First-principles data

HgCd3Cl8 [R-3m], interstitial Cl by r²SCAN+rVV10 with HSE06 band edges -> number of unpaired electrons per defect of charge +1 0.00, number of unpaired electrons per defect of charge 0 1, number of unpaired electrons per defect of charge -1 0.00
tetragonal LaYZn2As2O2 [P4mm, tetragonal], Zr-on-Y substitution by r²SCAN with HSE06 band edges -> number of unpaired electrons per defect of charge +1 0.00, number of unpaired electrons per defect of charge 0 1
rhombohedral SnGe7Te8 [R3m, rhombohedral], Fe-on-Ge substitution, crystallographic site 3a located at 0, 0, 0.5 by r²SCAN+rVV10 with HSE06 band edges -> number of unpaired electrons per defect of charge 0 4, number of unpaired electrons per defect of charge -1 3
orthorhombic Cs3AsS4 [Pnma, orthorhombic], Cs-site vacancy, crystallographic site 4c, frac. coords. [0.16, 0.25, 0.09] by r²SCAN+rVV10 with HSE06 band edges (remark: further charges may be stable) -> number of unpaired electrons per defect of charge 0 1, number of unpaired electrons per defect of charge -1 0.00
rutile SnO2 [P42/mnm], Al on Sn's site by r²SCAN with HSE06 band edges (remark: further charges may be stable) -> number of unpaired electrons per defect of charge 0 1, number of unpaired electrons per defect of charge -1 0.00
NaAlSiO4 [Pca21], B on Si's site, site 4a at 0.22 0.05 0.37 by r²SCAN with HSE06 band edges (remark: further charges may be stable) -> number of unpaired electrons per defect of charge 0 1, number of unpaired electrons per defect of charge -1 0.00
Mg3Al2Si3O12 [Ia-3d], Ti on Al's site by r²SCAN with HSE06 band edges -> number of unpaired electrons per defect of charge +1 0.00, number of unpaired electrons per defect of charge 0 1, number of unpaired electrons per defect of charge -1 2
orthorhombic BaCaGa4O8 [Imm2, orthorhombic], La-on-Ba substitution by r²SCAN with HSE06 band edges (remark: further charges may be stable) -> number of unpaired electrons per defect of charge +1 0.00, number of unpaired electrons per defect of charge 0 1
triclinic Hf2ON2 [P1, triclinic], N-site vacancy, crystallographic site 1a located at 0.98, 0.2, 0.92 by r²SCAN with HSE06 band edges (remark: further charges may be stable) -> number of unpaired electrons per defect of charge +3 0.00, number of unpaired electrons per defect of charge +2 1, number of unpaired electrons per defect of charge +1 0.00
monoclinic Cu2HfTe2Se [C2/m, monoclinic], antisite Hf on the Cu sublattice, Wyckoff position 4i (0.05, 0, 0.16) by r²SCAN with HSE06 band edges -> number of unpaired electrons per defect of charge +2 1, number of unpaired electrons per defect of charge 0 1
monoclinic Hf3N4 [C2/m, monoclinic], Si-on-N substitution, Wyckoff position 4i (0.15, 0, 0.34) by r²SCAN with HSE06 band edges (remark: further charges may be stable) -> number of unpaired electrons per defect of charge +3 0.00, number of unpaired electrons per defect of charge +2 1, number of unpaired electrons per defect of charge +1 0.00
tetragonal GeS2 [I-42d, tetragonal], Sb-on-Ge substitution by r²SCAN with HSE06 band edges -> number of unpaired electrons per defect of charge +1 0.00, number of unpaired electrons per defect of charge 0 1, number of unpaired electrons per defect of charge -1 0.00
monoclinic SrGa2Ge2O8 [P21/c, monoclinic], H interstitial by r²SCAN with HSE06 band edges -> number of unpaired electrons per defect of charge +1 0.00, number of unpaired electrons per defect of charge 0 1, number of unpaired electrons per defect of charge -1 0.00
spinel MgSc2S4, Zr-on-Sc substitution by r²SCAN with HSE06 band edges (remark: further charges may be stable) -> number of unpaired electrons per defect of charge +1 0.00, number of unpaired electrons per defect of charge 0 1
cubic NbFeSb [F-43m, cubic], Sb-site vacancy by r²SCAN with HSE06 band edges -> number of unpaired electrons per defect of charge 0 1
rhombohedral Sr2O(CN2) [R-3m, rhombohedral], Mn-on-Sr substitution by r²SCAN with HSE06 band edges -> number of unpaired electrons per defect of charge +2 3, number of unpaired electrons per defect of charge +1 4, number of unpaired electrons per defect of charge 0 5, number of unpaired electrons per defect of charge -1 4, number of unpaired electrons per defect of charge -3 4
Sr2ScSbO6 [P21/c], O vacancy, site 4e at 0.31 0.23 0.03 by r²SCAN with HSE06 band edges (remark: further charges may be stable) -> number of unpaired electrons per defect of charge +2 0.00, number of unpaired electrons per defect of charge +1 1, number of unpaired electrons per defect of charge 0 0.00
triclinic Ca2ZrTiSi2O10 [P-1, triclinic], Nb-on-Zr substitution by r²SCAN with HSE06 band edges (remark: further charges may be stable) -> number of unpaired electrons per defect of charge +1 0.00, number of unpaired electrons per defect of charge 0 1
CaAlTaO5 [C2/c], Si on Al's site by r²SCAN with HSE06 band edges (remark: further charges may be stable) -> number of unpaired electrons per defect of charge +1 0.00, number of unpaired electrons per defect of charge 0 1
cubic ZnIn2S4, Sn-on-In substitution by r²SCAN with HSE06 band edges (remark: further charges may be stable) -> number of unpaired electrons per defect of charge +1 0.00, number of unpaired electrons per defect of charge 0 1
monoclinic SrGa2O4 [P21, monoclinic], Ga-site vacancy, crystallographic site 2a located at 0.29, 0.33, 0.81 by r²SCAN with HSE06 band edges -> number of unpaired electrons per defect of charge -3 0.00
rhombohedral SrLaAsSe [R3m, rhombohedral], C-on-As substitution by r²SCAN+rVV10 with HSE06 band edges -> number of unpaired electrons per defect of charge 0 1, number of unpaired electrons per defect of charge -1 0.00
tetragonal Ba2TeSe2 [I4/mmm, tetragonal], H interstitial by r²SCAN+rVV10 with HSE06 band edges -> number of unpaired electrons per defect of charge +1 0.00, number of unpaired electrons per defect of charge 0 1, number of unpaired electrons per defect of charge -1 0.00
sulvanite-type Cu3NbS4, antisite Nb on the Cu sublattice by r²SCAN with HSE06 band edges -> number of unpaired electrons per defect of charge +2 0.00, number of unpaired electrons per defect of charge +1 1, number of unpaired electrons per defect of charge -1 1
orthorhombic SrIn2Se4 [Fddd, orthorhombic], Mn-on-In substitution, Wyckoff position 32h (0.09, 0.0, 0.95) by r²SCAN+rVV10 with HSE06 band edges -> number of unpaired electrons per defect of charge +1 3, number of unpaired electrons per defect of charge 0 4, number of unpaired electrons per defect of charge -1 5
monoclinic Mg2Si2As3P [C2, monoclinic], Si-site vacancy by r²SCAN with HSE06 band edges (remark: further charges may be stable) -> number of unpaired electrons per defect of charge +2 0.00, number of unpaired electrons per defect of charge +1 1, number of unpaired electrons per defect of charge 0 0.00, number of unpaired electrons per defect of charge -2 0.00, number of unpaired electrons per defect of charge -3 1
Cu2MoS4 [P-42m], V on Cu's site by r²SCAN+rVV10 with HSE06 band edges (remark: further charges may be stable) -> number of unpaired electrons per defect of charge +1 1, number of unpaired electrons per defect of charge 0 0.00, number of unpaired electrons per defect of charge -1 1
rock salt BaO, K-on-Ba substitution by r²SCAN with HSE06 band edges (remark: further charges may be stable) -> number of unpaired electrons per defect of charge 0 1, number of unpaired electrons per defect of charge -1 0.00
O1-NiO2, vanadium-on-Ni substitution by r²SCAN+rVV10 with HSE06 band edges (remark: further charges may be stable) -> number of unpaired electrons per defect of charge +1 0.00, number of unpaired electrons per defect of charge 0 1
monoclinic CaGe4O9 [C2, monoclinic], N-on-O substitution, crystallographic site 2a located at 0, 0.23, 0 by r²SCAN with HSE06 band edges -> number of unpaired electrons per defect of charge +3 0.00, number of unpaired electrons per defect of charge +1 0.00, number of unpaired electrons per defect of charge 0 1, number of unpaired electrons per defect of charge -1 0.00
Sr2In2O5 [C2/m], In on Sr's site by r²SCAN with HSE06 band edges (remark: further charges may be stable) -> number of unpaired electrons per defect of charge +1 0.00, number of unpaired electrons per defect of charge 0 1
alarsite (AlAsO4), antisite Al on the As sublattice by r²SCAN with HSE06 band edges (remark: further charges may be stable) -> number of unpaired electrons per defect of charge 0 2, number of unpaired electrons per defect of charge -1 1, number of unpaired electrons per defect of charge -2 0.00